Calculated properties

Ag4Al2La (space group I4/mmm) by DFT-r2SCAN → interband ε2 at 3 eV 14, interband ε2 at 5 eV 4.9
Y3GeS2 (space group Immm) by DFT-r2SCAN → interband ε2 at 3 eV 7.9, interband ε2 at 5 eV 5.9
Al4NiRhSc2 (space group Amm2) by DFT-r2SCAN → interband ε2 at 3 eV 12, interband ε2 at 5 eV 10
MgNi2Zr (space group P4/mmm) by DFT-r2SCAN → interband ε2 at 3 eV 13, interband ε2 at 5 eV 8.0
Ca2RhIn (space group Cm) by r2SCAN+rVV10 → interband ε2 at 0.5 eV 55, interband ε2 at 0.75 eV 30, interband ε2 at 1 eV 20, interband ε2 at 1.25 eV 13, interband ε2 at 1.5 eV 12, interband ε2 at 2 eV 14
Al12GeZn3 (space group P4/mmm) by DFT-r2SCAN → interband ε2 at 0.5 eV 210, interband ε2 at 0.75 eV 81, interband ε2 at 1 eV 48, interband ε2 at 1.25 eV 27, interband ε2 at 1.5 eV 23, interband ε2 at 2 eV 33
AsPSn2Sr2 (space group P4mm) by r2SCAN+rVV10 → interband ε2 at 3 eV 7.9, interband ε2 at 5 eV 9.5
Ca2Pd6Sb3 (space group P-62m) by DFT-r2SCAN → interband ε2 at 3 eV 8.6, interband ε2 at 5 eV 5.2
PdPtRuTa (space group Pmmm) by DFT-r2SCAN → interband ε2 at 3 eV 27, interband ε2 at 5 eV 11
Ir2O6Pb (space group P-31m) by DFT-r2SCAN → interband ε2 at 0.5 eV 45, interband ε2 at 0.75 eV 32, interband ε2 at 1 eV 14, interband ε2 at 1.25 eV 5.6, interband ε2 at 1.5 eV 2.9, interband ε2 at 2 eV 3.3
vanadium digermanide (space group I4/mmm) by DFT-r2SCAN → interband ε2 at 3 eV 25, interband ε2 at 5 eV 24
Au2SrZn (space group Pnma) by DFT-r2SCAN → interband ε2 at 0.5 eV 70, interband ε2 at 0.75 eV 41, interband ε2 at 1 eV 26, interband ε2 at 1.25 eV 20, interband ε2 at 1.5 eV 17, interband ε2 at 2 eV 14
Al2ScZn (space group P4/mmm) by DFT-r2SCAN → interband ε2 at 3 eV 15, interband ε2 at 5 eV 13
B2O6ScSr (space group R-3) by DFT-r2SCAN → interband ε2 at 0.5 eV 0.41, interband ε2 at 0.75 eV 3.3, interband ε2 at 1 eV 4.3, interband ε2 at 1.25 eV 2.9, interband ε2 at 1.5 eV 1.7, interband ε2 at 2 eV 0.88
BaIn6Ni4 (space group I-42m) by DFT-r2SCAN → interband ε2 at 0.5 eV 22, interband ε2 at 0.75 eV 25, interband ε2 at 1 eV 36, interband ε2 at 1.25 eV 39, interband ε2 at 1.5 eV 34, interband ε2 at 2 eV 27
PdSc (space group Cmcm) by DFT-r2SCAN → interband ε2 at 3 eV 8.6, interband ε2 at 5 eV 12